Simulation summary

Fe₂CoNi₃ in Cmmm / HSE06 / magnetic moment: 10.23 μB/formula unit
LiNbN₂ in I4̄2d / r2SCAN / magnetic moment: 0.00 μB/formula unit
CuRhTeSe3 in P21 / r2SCAN / magnetic moment: 0.00 μB/formula unit
Ti₂CO₂ in R3̄m / vdW-DF3-opt2 / magnetic moment: 0.00 μB/formula unit